Computed values

HSE06 predicts that tetragonal mercury beryllium selenide Hg₃BeSe₄ [I4̄2m, No. 121] has a computed minimum direct energy gap of 0.80 eV and a bandgap calculated with spin–orbit coupling (SOC) of 0.67 eV. r2SCAN predicts that orthorhombic intermetallic Ru₅IrGa₆ [Immm, No. 71] has an ε′(633 nm) of 2.1 and an imaginary part of the dielectric function at 633 nm of 5.2. r2SCAN predicts that the (101) surface of Sr3Cu2Fe2O5S2 [I4/mmm] (ending in half a plane of Sr over O, from the bulk band edges) has a surface ionization energy of 3.15 eV. r2SCAN predicts that LaY2Mg3Ir2Pd [Amm2] has a N(EF) of 0.58 per eV per atom. r2SCAN+U gives orthorhombic titanium oxide Ti₂O₃ [Immm, No. 71] a DOS effective mass md* of the conduction band of 3.6 mₑ, an electron effective density of states (Nc) at 300 K of 1.7e+20 cm⁻³, an energy separation to the next conduction band of the same spin of 0.00 eV, a hole effective mass of 5.4 mₑ, a hole density-of-states effective mass of 6.8 mₑ and a valence-band effective DOS at 300 K of 4.4e+20 cm⁻³. r2SCAN gives trigonal gadolinium silver zinc phosphide GdAgZnP₂ [P3m1, No. 156] an effective mass of holes in the a–b plane of 0.27 mₑ and a hole effective mass along the c axis of 0.68 mₑ. Meep, on r2SCAN with the gap of HSE06 gives zinc-blende PoZn a polarization contrast ratio of the wire grid at a wavelength of 365 nm of 22.9 dB and a transmittance of the wire-grid polarizer at 365 nm of 68 %. r2SCAN predicts that tetragonal B₂Nb₅Sb [I4/mcm, No. 140] has a N(EF) of 0.28 per eV per atom. r2SCAN+rVV10 gives tetragonal strontium copper antimonide SrCuSb₂ [P4/nmm, No. 129] a hyperbolic window width of 0.67 eV and an average interband ε₂ between 800 and 2500 nm of 16. r2SCAN+U gives CoSnF4 [P-1] an elastic tensor component C44 of 28.4 GPa, an elastic tensor component C55 of 35.8 GPa, an elastic tensor component C66 of 31.2 GPa, an elastic tensor component C14 of -3.9 GPa, an elastic tensor component C15 of 9.0 GPa and an elastic tensor component C16 of -4.6 GPa. HSE06 gives Cs2EuNb6Br18 [R-3] a high-frequency dielectric constant ε∞ of 4.79, a refractive index of 2.19, a refractive index anisotropy (Δn) of 0.018, a sub-gap reflectivity R of 0.139 and a clamped-ion polarisability of 103 Å³ per formula unit. HSE06 gives trigonal actinium scandium uranium oxide AcScUO₆ [P3̄1c, No. 163] a computed minimum direct energy gap of 3.97 eV, a bandgap calculated with spin–orbit coupling (SOC) of 3.74 eV and a computed direct band gap with SOC of 3.74 eV. r2SCAN predicts that amorphous lanthanum titanium oxide (Ti/(La+Ti) = 0.22) (remark: a learned potential made the glass) has an ε(0) of 24.057. r2SCAN predicts that the La/Ge(110) contact has an areal energy density of the interface of -4.13 J/m^2. r2SCAN+U gives monoclinic calcium cobalt fluoride CaCoF₅ [P2₁/c, No. 14] an E_form of -3.04 eV per atom. r2SCAN predicts that cubic intermetallic La₁₂Ni₆Zn [Im3̄, No. 204] has a Tc using a Morel–Anderson pseudopotential μ* of 0.10 of 5.4 K and a Tc using a Morel–Anderson pseudopotential μ* of 0.16 of 3.8 K. r2SCAN predicts that Sr2MnN2 [C2/m] has a mean net atomic charge of Sr from Bader analysis of 1.38 e, a mean net atomic charge of Mn from Bader analysis of 0.66 e and a mean net atomic charge of N from Bader analysis of -1.71 e. r2SCAN predicts that tetragonal intermetallic La₂RhPd₃Ga₄ [P4̄m2, No. 115] has an ε″ (interband, 0.5 eV) of 83, an ε″ (interband, 0.75 eV) of 56, an ε″ (interband, 1 eV) of 44, an ε″ (interband, 1.25 eV) of 27, an ε″ (interband, 1.5 eV) of 19 and an ε″ (interband, 2 eV) of 17. HSE06 gives rhombohedral AsCaHZn [R3̄m, No. 166] (constrained to the CaZnPH lattice) a computed Eg^dir of 2.947 eV. r2SCAN predicts that dilute-limit W incorporation in 211 MAX phase AlCTi₂ (remark: it replaces Ti) has a solution energy referenced to the solute chemical potential at saturation of 0.15 eV and a volume change of the host lattice of -3.9 Å³ per solute atom. TASK predicts that tetragonal zinc selenide ZnSe [P4₂/mnm, No. 136] has a computed band gap of 2.99 eV. In the lab, ZnSe (F-43m) shows a band gap of 2.8 eV (0 K). r2SCAN+rVV10 predicts that amorphous Ge–Sb–Te (34 at.% Ge, 12 at.% Sb and 54 at.% Te) (remark: a learned potential made the glass; its conductivities tend to be high) has a minimum thermal conductivity κ_min at 300 K from the Cahill model of 0.28 W/mK, a κ_min (Cahill-Pohl, high-T limit) of 0.28 W/mK, a longitudinal sound velocity vl of 2.43 km s⁻¹ and a S-wave velocity of 1.33 km s⁻¹. r2SCAN+rVV10 shifted to the HSE06 gap gives GdAuTe2 [P-421m] a computed energy difference ΔE (absorption onset minus band gap) of 0.06 eV, a photon energy hν at the 10 per micron onset of direct absorption of 2.04 eV, a direct-transition absorption coefficient α(589 nm) of 13 per μm and a theoretical maximum power conversion efficiency of a 0.5 μm thick solar cell from direct absorption of 24.9 %. r2SCAN predicts that tetragonal F₄Gd₃S₂ [I4/mmm, No. 139] has a magnetic moment per atom of 2.29 Bohr magnetons per atom.